Simulation summary

1. SbTaCl8 (Cmmm), P = 1.5 GPa: PBE+D3(BJ) longest Ta–neighbour distance in the first coordination sphere 2.381 Å, relative change in volume ΔV/V0 -7.528 %